First-principles data

[r2SCAN] Sr₃LuRhO₆ (R-3c): energy above hull (E_hull) = 0.0 meV atom⁻¹, E_coh = 5.76 eV per atom, ρ = 6.86 g cm⁻³